## InMgTm (space group P-62m), (11-21)-oriented surface
r2SCAN meta-GGA results
r2SCAN molecular adsorption energy of H2: -0.26 eV